Computed values

* Fe₅Tl in P4/mmm, no. 123: r2SCAN (remark: another spin order may be lower) net moment per formula unit 13.35 μB